Computed values

- L10 IrNb: MS2 C33 482 GPa, C44 145 GPa, C66 52.0 GPa